Simulation summary

[DFT-PBEsol] Sn7Ge in I-42m: unit-cell volume = 414.2 Å³, number of atoms in the cell = 16
[rev-vdW-DF2] SnVS2Se2 in P-3m1: unit-cell volume = 130.0 Å³, number of formula units Z = 1
[r2SCAN+rVV10] LaSbO4 in P2_1/c: unit-cell volume (24 atoms) = 349.2 Å³
[r2SCAN+rVV10] Al4AgNi3 in P4/mmm: unit-cell volume (8 atoms) = 101.8 Å³
[DFT (r2SCAN)] Zn3Ba2As2O2 in I4/mmm: unit-cell volume (18 atoms) = 346.0 Å³, volume per atom = 19.22 Å³
[hybrid DFT (HSE06)] SnAg2SeS2 in Cc: unit-cell volume = 622.1 Å³, number of formula units Z = 4
[DFT (r2SCAN)] Ni4Pb4O13 in F-43m: unit-cell volume = 948.4 Å³, number of atoms in the cell = 84
[DFT-PBEsol] AlCo2Ta in Fm-3m: unit-cell volume = 204.2 Å³, number of formula units Z = 4
[DFT (LDA)] PbIrBa in P4/nmm: unit-cell volume = 164.7 Å³, number of atoms in the cell = 6, volume per atom = 27.45 Å³
[DFT-PBEsol] IrMo in R-3m: unit-cell volume (hexagonal axes) = 87.56 Å³, number of formula units Z = 3
[DFT-PBEsol] Pd4TaMg3 in P4/mmm: unit-cell volume (Z = 1) = 124.2 Å³
[mBEEF] NiAl3 in Cmcm (remark: doubtful: it relaxed to a cell whose proportions differ from the given one's by over 8%): unit-cell volume (16 atoms) = 227.6 Å³